We ran DFT (r2SCAN) on Zr_Ti at the TiSi(111)/Si(001) interface (0.56×10¹⁴ atoms/cm²) (remark: an idealized interface; this method failed its lab check) and found that its interface segregation energy with respect to a bulk-like site in TiSi is -0.42 eV and its n-SBH shift relative to the undoped interface is 0.00 eV.
When AgAlCu2Se4 in I-42m, tetragonal is calculated with DFT (r2SCAN), the Drude plasma energy ħΩ_p is 2.82 eV, the root-mean-square Fermi velocity is 2.84 ×10⁵ m/s, the bulk resistivity × electron mean free path is 20.0 ×10⁻¹⁶ Ω m², the minimum plasma energy ħω_p is 2.70 eV, the ħω_p (max) is 2.88 eV and the resistivity–mean free path product along the best axis is 19.3 ×10⁻¹⁶ Ω m².
When AsSc3Te2 in C2/m, monoclinic is calculated with DFT (r2SCAN), the elastic constant C46 is 16.3 GPa.
We ran MGGAC on H2O3V in C2/c, monoclinic (in the ferromagnetic phase) and found that its total magnetic moment per atom is 0.17 μB per atom.
We ran DFT (r2SCAN) on Ag2Ga2Sc in R-3m, rhombohedral and found that its unscreened Drude plasma energy is 4.97 eV, its lowest of the three principal unscreened plasma energies is 4.26 eV, its energy of the lowest-lying plasmon is 12.20 eV, its negative of the ratio of the real to the imaginary part of the permittivity at 633 nm is 0.20, its percentage of solar radiation absorbed by an opaque slab is 39 % and its T_vis of a 10 nm film is 28 %.
When Ni5Pd in Pmmn is calculated with DFT (r2SCAN), the bulk elastic modulus is 208 GPa.
When AgAlS4Sn in I-4, tetragonal is calculated with DFT (PBEsol), the average high-frequency dielectric constant is 6.829, the directionally averaged long-wavelength refractive index is 2.613 and the birefringence Δn (n_e − n_o) is -0.040.
We ran DFT (r2SCAN) on an isolated Si impurity in C14 Fe2Ti (remark: it replaces Fe) and found that its dissolution energy at saturation is 0.25 eV and its volume difference relative to the pure host is -1.8 Å³ per solute atom.
We ran DFT (r2SCAN) on trirutile O6Ta2Zn and found that its average ion-clamped dielectric constant is 5.10, its average static dielectric constant is 34.8, its mean polar optical phonon energy is 83 meV and its mean phonon energy is 45 meV. As measured, O6Ta2Zn (Pbcn) has a static permittivity of 38 (ceramic, microwave frequency).
When rhombohedral RbDyS2(10-14) on a cubic BaSnO3(110) substrate is calculated with r²SCAN+rVV10 with HSE06 band edges (remark: 4f levels left out), the barrier height for holes going from RbDyS2 to BaSnO3 is 2.29 eV and the barrier height for electrons going from BaSnO3 to RbDyS2 is 2.85 eV.
When Al3P2As in Imm2 (-0.8% biaxial strain in the (001) plane) is calculated with GFN1-xTB (tight binding), the mean atomic volume is 21.3 Å3/atom.
When ordered Cd0.5Hg0.5InF5 in P-1, triclinic is calculated with SevenNet-0 (machine-learned potential), the lowest zone-center optical phonon frequency (negative if imaginary) is 54.35 1/cm.
We ran hybrid DFT (HSE06) on Ca2IrMnO6 in P21/m, monoclinic and found that its magnitude of the largest Mn magnetic moment within atomic spheres is 3.34 Bohr magnetons, its magnitude of the largest Ir magnetic moment within atomic spheres is 0.82 Bohr magnetons and its magnitude of the largest O magnetic moment within atomic spheres is 0.21 Bohr magnetons.
We ran DFT (r2SCAN) on CuGe2LaMg in I-4m2, tetragonal and found that its elastic constant C11 is 147 GPa, its elastic constant C12 is 45.0 GPa, its elastic constant C13 is 53.3 GPa, its elastic constant C33 is 113 GPa, its elastic constant C44 is 44.0 GPa and its elastic constant C66 is 45.2 GPa.
We ran DFT (r2SCAN) on L11 CuNi in R-3m, rhombohedral and found that its T_MF is 201 K, its Curie-Weiss temperature θ_CW is 160 K and its magnon bandwidth is 419 meV.
When K2Sc2Bi2S in I4/mmm is calculated with r²SCAN+rVV10, the percentage of solar radiation absorbed by an opaque slab is 65 %, the T_vis of a 10 nm film is 38 %, the width of the photon-energy range with hyperbolic dispersion is 0.00 eV and the mean ε2 over 800–2500 nm (interband only, no Drude term) is 5.9.
We ran DFT-LDA on BiNbO4 in I41/a (remark: doubtful: it includes the strain energy of another functional's geometry) and found that its E_f is -2.47 eV per atom.
When a Mg_Al center in Al2GeO6Sr in C2/c, monoclinic is calculated with r²SCAN with HSE06 band edges, the free-to-bound emission linewidth at 300 K (electron capture in charge state 0) is 0.82 eV.
When Cu3GaO6 in C2/m, monoclinic is calculated with DFT (r2SCAN), the density is 5.86 g/cm3, the energy relative to the most stable decomposition products is 77 meV per atom, the cohesive energy is 4.07 eV per atom and the Fermi-level density of states is 0.06 per eV per atom.
When MnNi4 in Immm, orthorhombic is calculated with DFT (PBEsol), the minority-spin electron-phonon coupling constant λ is 0.35 and the electron–phonon transport coupling constant λ_tr for minority-spin carriers is 0.41.
We ran r²SCAN+U on CsMnF4·2H2O in C2/c, monoclinic and found that its absolute difference between majority- and minority-spin VBM energies is 1.65 eV and its E_CBM(opposite spin) − E_CBM is 1.97 eV.
We ran HSEsol on Zn3SnSeTe3 in P4/mmm and found that its mean atomic volume is 24.0 Å3/atom.
When a (110) slab of AgMnS2 in C2/m, monoclinic (outermost layer S, subsurface AgMn) is calculated with DFT (r2SCAN), the specific surface energy is 0.23 J m⁻².
When F6K3Sc in Ia-3, cubic is calculated with DFT (r2SCAN), the rigidity modulus is 14 GPa and the Young's modulus of elasticity is 36 GPa.
When F6InNaSr in P-31c, trigonal is calculated with DFT (r2SCAN), the mean atomic volume is 15.9 Å3/atom.
When Li4HgN2 in R-3m is calculated with r²SCAN+D3(BJ), the mean atomic volume is 10.9 Å3/atom.
When LiB4 in Immm is calculated with DFT (r2SCAN), the intermediate-to-maximum principal plasma frequency ratio is 0.55, the integrated solar absorptance A_sol of an optically flat surface is 32 %, the light transmittance τ_v of a layer of thickness 10 nm under daylight illumination is 38 %, the negative of the ratio of the real to the imaginary part of the permittivity at 350 nm is 0.24, the reflectance R at λ = 350 nm is 45 % and the difference in reflectivity between polarization directions at a wavelength of 350 nm is 77 points.
We ran DFT (r2SCAN) on GaGe2P in I-42d, tetragonal and found that its total magnetic moment per atom is 0.00 μB per atom.
We ran DFT (r2SCAN) on Ag2F7Sr2 in C2/m, monoclinic and found that its elastic constant C46 is 1.5 GPa.
When a (100) slab of Mg2O4Ru in P4122, tetragonal (outermost layer a half layer of O, subsurface 2 Mg, from the bulk band edges) is calculated with DFT (r2SCAN), the surface ionization potential is 3.69 eV.
We ran hybrid DFT (HSE06) on Cr2KO8Pd in P-3, trigonal and found that its theoretical energy gap is 1.63 eV.
When Al11Mn4 in P-1, triclinic is calculated with DFT (r2SCAN), the elastic constant C45 is 4.0 GPa, the elastic constant C46 is -9.9 GPa and the elastic constant C56 is 2.7 GPa.